Simulation summary

Formula; Symmetry; Method; Cell volume [Å³]; Number of atoms in the cell
ordered Zr2Si0.5Ge0.5; I422, #97; r2SCAN; 236.7; 12